Within DFT (r2SCAN), FrH₂PO₂ (Pnma, No. 62) is found to have a ⟨V_Bader⟩(Fr) of 42.6 Å^3, a ⟨V_Bader⟩(H) of 12.8 Å^3, a ⟨V_Bader⟩(P) of 5.2 Å^3 and a ⟨V_Bader⟩(O) of 21.4 Å^3.